Calculated properties

formula & symmetry & functional & result \\
\hline
SrCu$_{2}$O$_{4}$ & I4$_{1}$/a & r²SCAN & unit cell volume 335.4 Å³; number of atoms in the cell 28 \\
SrSnO$_{3}$ & R$\bar{3}$c & r²SCAN & volume of the conventional unit cell (hexagonal axes) 398.0 Å³; number of formula units Z 6; volume per atom 13.27 Å³ \\